DFT results

Calculations on La₄Sb₃O₄ [Amm2, #38] with r²SCAN yield a width of the hyperbolic region of 1.14 eV and an average interband dielectric loss factor ε″ over the 800–2500 nm band of 12.